Compound  Symmetry  Method  Remark  Energy relative to the composition-weighted average of PuZn₂ and PuPd₂ in their Fd3̄m forms [meV atom⁻¹]
Pd3 Pu2 Zn1  R3̄m  LDA  doubtful: it includes the strain energy of another functional's geometry  -97.37